PBEsol predicts that AuAg (Pmma) has a unit cell volume of 67.11 Å³ and a number of atoms in the cell of 4.

PET-MAD-S 1.6 (machine-learned potential) gives stishovite (SiO$_2$) a unit cell volume of 46.75 Å³ and a number of atoms in the cell of 6.